{"compound": "LaBiAl2O6", "space_group": "I-42m", "method": "DFT-PBEsol", "unit cell volume (20 atoms) [Å³]": 214.7}
{"compound": "Ru3RhCo6", "space_group": "P3m1, trigonal", "method": "DFT-PBEsol", "remark": "doubtful", "cell volume [Å³]": 117.2, "number of formula units Z": 1}
{"compound": "zinc-blende GaAs", "space_group": "F-43m, cubic", "method": "SevenNet-0 (machine-learned potential)", "cell volume V (Z = 4) [Å³]": 190.2}
{"compound": "MgPbF6", "space_group": "R-3, rhombohedral", "method": "DFT (r2SCAN)", "conventional cell volume (hexagonal axes) [Å³]": 329.7, "number of formula units Z": 3, "volume per atom [Å³]": 13.74}
{"compound": "zinc-blende CuF", "method": "optB88-vdW", "volume of the unit cell (8 atoms) [Å³]": 113.5}
{"compound": "hunchunite (Au2Pb)", "method": "DFT-PBE", "volume of the conventional unit cell (24 atoms) [Å³]": 532.9}
{"compound": "delafossite LuAgO2", "method": "r2SCAN+rVV10", "unit-cell volume (hexagonal axes) [Å³]": 184.9, "number of formula units Z": 3}
{"compound": "Al4TeSeS2", "space_group": "Cm, monoclinic", "method": "rev-vdW-DF2", "unit cell volume [Å³]": 399.4, "number of atoms in the cell": 16}
{"compound": "Y4Cd2MgZnAs4O4", "space_group": "I-42m, tetragonal", "method": "r2SCAN+D3(BJ)-ATM", "unit cell volume [Å³]": 580.8, "number of atoms in the cell": 32, "volume per atom [Å³]": 18.15}
{"compound": "Ga5AlP6", "space_group": "C222, orthorhombic", "method": "PET-OMat-S (machine-learned potential)", "cell volume V [Å³]": 500.8, "number of atoms in the cell": 24}
{"compound": "HfIrZn", "space_group": "Cmcm, orthorhombic", "method": "DFT (r2SCAN)", "cell volume V (Z = 4) [Å³]": 200.6}
{"compound": "RaBa4O5", "space_group": "P63/mmc, hexagonal", "method": "r2SCAN+rVV10", "cell volume V (Z = 2) [Å³]": 412.8}
{"compound": "Nb3B2", "space_group": "P4/mbm", "method": "MACE-MPA-0 (machine-learned potential)", "unit cell volume [Å³]": 128.1, "number of formula units Z": 2}
{"compound": "GaBNP", "space_group": "P-6m2, hexagonal", "method": "PET-OMAD-S+D3(BJ) (machine-learned potential)", "cell volume V [Å³]": 59.60, "number of atoms in the cell": 4, "volume per atom [Å³]": 14.90}
{"compound": "CoAuP", "space_group": "P4/nmm", "method": "DFT (r2SCAN)", "conventional cell volume (6 atoms) [Å³]": 83.80, "volume per atom [Å³]": 13.97}
{"compound": "Ga2SnGeO7", "space_group": "Cm, monoclinic", "method": "hybrid DFT (HSE06)", "cell volume [Å³]": 268.1, "number of atoms in the cell": 22}
{"compound": "In2AlP2Sb", "space_group": "I-4m2, tetragonal", "method": "DFT-PBE", "unit cell volume (Z = 2) [Å³]": 326.5}
{"compound": "ZrCuSiP", "space_group": "P4/nmm", "method": "DFT (r2SCAN)", "conventional cell volume [Å³]": 121.6, "number of atoms in the cell": 8}
{"compound": "Y3In", "space_group": "P4/mmm", "method": "DFT (r2SCAN)", "cell volume [Å³]": 121.3, "number of formula units Z": 1, "volume per atom [Å³]": 30.31}
{"compound": "Zn2SeTe", "space_group": "P3m1, trigonal", "method": "DFT-PBEsol", "volume of the unit cell [Å³]": 100.6, "number of formula units Z": 1, "volume per atom [Å³]": 25.16}
{"compound": "Ruddlesden-Popper Ba2ZrO4", "method": "rigid-ion Morse (force field)", "unit cell volume [Å³]": 238.5, "number of atoms in the cell": 14}
{"compound": "Sc3In2GaN6", "space_group": "R3", "method": "DFT-PBE", "unit-cell volume (hexagonal axes, Z = 3) [Å³]": 520.8}
{"compound": "ordered Hf0.25Ti0.75", "space_group": "Cmcm, orthorhombic", "method": "r2SCAN+SOC", "volume of the unit cell [Å³]": 297.3, "number of atoms in the cell": 16}
{"compound": "KCdWNbO6", "space_group": "F-43m, cubic", "method": "TPSS", "cell volume [Å³]": 511.8, "number of atoms in the cell": 40}
{"compound": "SbAl3BAs5", "space_group": "R3m", "method": "DFT-PBEsol", "conventional cell volume (hexagonal axes) [Å³]": 674.0, "number of atoms in the cell": 30}
{"compound": "WCo", "space_group": "R-3m", "method": "SevenNet-l3i5 (machine-learned potential)", "volume of the conventional unit cell (hexagonal axes, Z = 3) [Å³]": 80.67}
{"compound": "NiAs-type IrSn", "space_group": "P63/mmc, hexagonal", "method": "DFT (r2SCAN)", "volume of the conventional unit cell (4 atoms) [Å³]": 77.92, "volume per atom [Å³]": 19.48}
{"compound": "Mg2WRh5B2", "space_group": "P4/mbm, tetragonal", "method": "DFT (r2SCAN)", "unit cell volume [Å³]": 262.8, "number of atoms in the cell": 20}
{"compound": "Al2NP", "space_group": "R-3m, rhombohedral", "method": "SevenNet-0 (machine-learned potential)", "unit-cell volume (hexagonal axes, 12 atoms) [Å³]": 140.6}
{"compound": "Zr3NbGa2C2", "space_group": "P3m1, trigonal", "method": "MACE-MPA-0 (machine-learned potential)", "volume of the conventional unit cell (8 atoms) [Å³]": 131.4}
{"compound": "MgBeSi2AsP3", "space_group": "P1", "method": "PET-OMAD-S (machine-learned potential)", "volume of the conventional unit cell (Z = 1) [Å³]": 153.1}
{"compound": "La2AgAu4Zn3", "space_group": "P-4m2, tetragonal", "method": "DFT (r2SCAN)", "cell volume V (10 atoms) [Å³]": 211.0}